Calculated properties

We ran optB88-vdW on NbWS4 in Cm and found that its conventional cell volume is 228.5 Å³ and its number of atoms in the cell is 12.